Computed values

Q: What does HSE06+SOC give for orthorhombic Ag₂GeS₃ (space group Imm2, no. 44)?
A: The undoped a-axis Seebeck coefficient at 600 K is -312 uV/K, the undoped a-axis Seebeck coefficient at 900 K is -250 uV/K, the thermopower S (undoped, b direction, 600 K) is -618 uV/K, the thermopower S (undoped, b direction, 900 K) is -409 uV/K, the Seebeck coefficient along c at zero doping and T = 600 K is -498 uV/K and the Seebeck coefficient along c at zero doping and T = 900 K is -317 uV/K.

Task: estimate the r2SCAN+SOC result for trigonal SrAg₂Te₂ (space group P3̄m1, no. 164).
Answer: thermopower S (undoped, T = 600 K) -582 uV/K and thermopower S (undoped, T = 900 K) -371 uV/K

Q: What does r2SCAN+SOC give for SnTeSe4 (space group P2/m) (remark: The undoped crystal's own electrons and holes change the coefficient by 10 μV/K or more up to 10²⁰ per cm³ at 300 K, up to 10²⁰ at 600 K and up to 10²¹ at 900 K, and the second set's often at heavier doping and lower temperature too. Those values hang on the overlap, and on giving electrons and holes the same relaxation time. r2SCAN can close a real gap. HSE06 gives these bands a gap of 0.22 eV)?
A: The thermopower S at 300 K (undoped, direction of third-highest electrical conductivity) is 25 uV/K, the thermopower S at 600 K (undoped, direction of third-highest electrical conductivity) is 32 uV/K and the thermopower S at 900 K (undoped, direction of third-highest electrical conductivity) is 16 uV/K.

Q: What does HSE06+SOC give for ThCr2Si2-type BaZn₂As₂?
A: The undoped a-axis Seebeck coefficient at 300 K is -366 uV/K, the undoped a-axis Seebeck coefficient at 600 K is -248 uV/K, the undoped a-axis Seebeck coefficient at 900 K is -191 uV/K, the Seebeck coefficient along c at zero doping and T = 300 K is 526 uV/K, the Seebeck coefficient along c at zero doping and T = 600 K is 325 uV/K and the Seebeck coefficient along c at zero doping and T = 900 K is 247 uV/K.

Q: What does HSE06+SOC give for monoclinic Cu₂HgSiTe₂S₂ (space group C2, no. 5)?
A: The thermopower S (undoped, T = 600 K) is -362 uV/K and the thermopower S (undoped, T = 900 K) is -287 uV/K.

Q: What does HSE06+SOC give for triclinic BaAg₂SnTeS₃ (space group P1, no. 1)?
A: The thermopower S (undoped, T = 900 K) is 47 uV/K.

Q: What does HSE06+SOC give for rhombohedral ordered CdTe₀.₅Se₀.₅ (space group R3m, no. 160)?
A: The thermopower S (undoped, T = 600 K) is -368 uV/K and the thermopower S (undoped, T = 900 K) is -274 uV/K.

Task: estimate the HSE06+SOC result for orthorhombic Li₇Sn₂ (space group Cmmm, no. 65).
Answer: thermopower S (undoped, T = 300 K) -8 uV/K, thermopower S (undoped, T = 600 K) -11 uV/K and thermopower S (undoped, T = 900 K) -12 uV/K

Q: What does r2SCAN+SOC give for monoclinic ordered Sr₀.₅Ca₀.₅S₃ (space group C2, no. 5)?
A: The thermopower S (undoped, T = 600 K) is 271 uV/K and the thermopower S (undoped, T = 900 K) is 241 uV/K.

Q: What does HSE06+SOC give for orthorhombic GST124 (space group Pbam, no. 55)?
A: The undoped a-axis Seebeck coefficient at 300 K is 198 uV/K, the undoped a-axis Seebeck coefficient at 600 K is 122 uV/K, the undoped a-axis Seebeck coefficient at 900 K is 94 uV/K, the thermopower S (undoped, b direction, 300 K) is -730 uV/K, the thermopower S (undoped, b direction, 600 K) is -398 uV/K and the thermopower S (undoped, b direction, 900 K) is -263 uV/K.

Task: estimate the r2SCAN+SOC result for hexagonal CoAuS₂ (space group P6₃/mmc, no. 194) (remark: The undoped crystal's own electrons and holes change the coefficient by 10 μV/K or more up to 10¹⁹ per cm³ at 600 K and up to 10²⁰ at 900 K, and the second set's often at heavier doping and lower temperature too. Those values, of which some even have their sign reversed, hang on the gap, and on giving electrons and holes the same relaxation time. r2SCAN usually makes a gap too narrow. HSE06 gives these bands a gap of 1.17 eV).
Answer: thermopower S (undoped, T = 300 K) -281 uV/K and thermopower S (undoped, T = 600 K) -215 uV/K

Task: estimate the r2SCAN+SOC result for BaAsS2 (space group P21/c).
Answer: intrinsic thermopower along the most conductive direction at 900 K -46 uV/K, thermopower S at 900 K (undoped, direction of second-highest electrical conductivity) -636 uV/K and thermopower S at 900 K (undoped, direction of third-highest electrical conductivity) -637 uV/K

Task: estimate the r2SCAN+SOC result for hexagonal indium monosulfide (space group P6₃/mmc, no. 194).
Answer: thermopower S (undoped, T = 900 K) -314 uV/K

Q: What does HSE06+SOC give for tetragonal CaLa₂Te₄ (space group I4̄2d, no. 122)?
A: The undoped a-axis Seebeck coefficient at 900 K is 283 uV/K and the Seebeck coefficient along c at zero doping and T = 900 K is -566 uV/K.

Q: What does r2SCAN+SOC give for monoclinic TeSe₄ (space group Cc, no. 9) (remark: The undoped crystal's own electrons and holes change the coefficient by 10 μV/K or more up to 10¹⁸ per cm³ at 600 K and up to 10¹⁹ at 900 K, and the second set's often at heavier doping and lower temperature too. Those values hang on the gap, and on giving electrons and holes the same relaxation time. r2SCAN usually makes a gap too narrow. HSE06 gives these bands a gap of 1.09 eV)?
A: The thermopower S (undoped, T = 600 K) is 213 uV/K and the thermopower S (undoped, T = 900 K) is 168 uV/K.

Task: estimate the r2SCAN+SOC result for cubic Ca₆Si₂O (space group Fm3̄m, no. 225) (remark: The undoped crystal's own electrons and holes change the coefficient by 10 μV/K or more up to 10¹⁹ per cm³ at 600 K and up to 10²⁰ at 900 K, and the second set's often at heavier doping and lower temperature too. Those values, of which some even have their sign reversed, hang on the gap, and on giving electrons and holes the same relaxation time. r2SCAN usually makes a gap too narrow. HSE06 gives these bands a gap of 0.73 eV).
Answer: thermopower S (undoped, T = 300 K) -624 uV/K, thermopower S (undoped, T = 600 K) -316 uV/K and thermopower S (undoped, T = 900 K) -223 uV/K

Task: estimate the r2SCAN+SOC result for orthorhombic TiCoAs (space group Pnma, no. 62) (remark: The undoped crystal's own electrons and holes change the coefficient by 10 μV/K or more up to 10²¹ per cm³ at 300 K, up to 10²¹ at 600 K and up to 10²¹ at 900 K, and the second set's often at heavier doping and lower temperature too. Those values, of which some even have their sign reversed, hang on the overlap, and on giving electrons and holes the same relaxation time. r2SCAN can close a real gap. HSE06 gives these bands no gap).
Answer: Seebeck coefficient along c at zero doping and T = 300 K -40 uV/K, Seebeck coefficient along c at zero doping and T = 600 K -33 uV/K and Seebeck coefficient along c at zero doping and T = 900 K -21 uV/K

Task: estimate the r2SCAN+SOC result for Sb2Te2S (space group R-3m) (remark: The undoped crystal's own electrons and holes change the coefficient by 10 μV/K or more up to 10¹⁸ per cm³ at 300 K, up to 10¹⁹ at 600 K and up to 10¹⁹ at 900 K, and the second set's often at heavier doping and lower temperature too. Those values hang on the gap, and on giving electrons and holes the same relaxation time. r2SCAN usually makes a gap too narrow. HSE06 gives these bands a gap of 0.15 eV).
Answer: thermopower S (undoped, T = 300 K) -26 uV/K

Q: What does r2SCAN+SOC give for CdZnSn2Sb4 (space group I-4) (remark: The undoped crystal's own electrons and holes change the coefficient by 10 μV/K or more up to 10¹⁹ per cm³ at 300 K, up to 10¹⁹ at 600 K and up to 10²⁰ at 900 K, and the second set's often at heavier doping and lower temperature too. Those values, of which some even have their sign reversed, hang on the gap, and on giving electrons and holes the same relaxation time. r2SCAN usually makes a gap too narrow)?
A: The thermopower S (undoped, T = 300 K) is -91 uV/K, the thermopower S (undoped, T = 600 K) is -94 uV/K and the thermopower S (undoped, T = 900 K) is -87 uV/K.

Task: estimate the r2SCAN+SOC result for rhombohedral HgGa₄P₄Se (space group R3m, no. 160) (remark: The undoped crystal's own electrons and holes change the coefficient by 10 μV/K or more up to 10¹⁸ per cm³ at 900 K, and the second set's often at heavier doping and lower temperature too. Those values hang on the gap, and on giving electrons and holes the same relaxation time. r2SCAN usually makes a gap too narrow. HSE06 gives these bands a gap of 1.53 eV).
Answer: undoped a-axis Seebeck coefficient at 600 K -607 uV/K, undoped a-axis Seebeck coefficient at 900 K -459 uV/K, Seebeck coefficient along c at zero doping and T = 600 K -1072 uV/K and Seebeck coefficient along c at zero doping and T = 900 K -820 uV/K

Task: estimate the HSE06+SOC result for trigonal HgGeSe (space group P3m1, no. 156).
Answer: thermopower S (undoped, T = 300 K) -53 uV/K, thermopower S (undoped, T = 600 K) -49 uV/K and thermopower S (undoped, T = 900 K) -52 uV/K

Task: estimate the HSE06+SOC result for orthorhombic ScTaCo₂Sb₂ (space group Pmn2₁, no. 31).
Answer: thermopower S (undoped, T = 900 K) -49 uV/K

Q: What does r2SCAN+SOC give for hexagonal Hf₂N₂Se (space group P6₃/mmc, no. 194) (remark: The undoped crystal's own electrons and holes change the coefficient by 10 μV/K or more up to 10¹⁸ per cm³ at 900 K, and the second set's often at heavier doping and lower temperature too. Those values hang on the gap, and on giving electrons and holes the same relaxation time. r2SCAN usually makes a gap too narrow)?
A: The thermopower S (undoped, T = 600 K) is -125 uV/K and the thermopower S (undoped, T = 900 K) is -125 uV/K.

Q: What does r2SCAN+SOC give for monoclinic SrSn₃Se₄ (space group Pm, no. 6) (remark: The undoped crystal's own electrons and holes change the coefficient by 10 μV/K or more up to 10¹⁸ per cm³ at 900 K, and the second set's often at heavier doping and lower temperature too. Those values hang on the gap, and on giving electrons and holes the same relaxation time. r2SCAN usually makes a gap too narrow. HSE06 gives these bands a gap of 0.83 eV)?
A: The thermopower S (undoped, T = 600 K) is -20 uV/K and the thermopower S (undoped, T = 900 K) is -39 uV/K.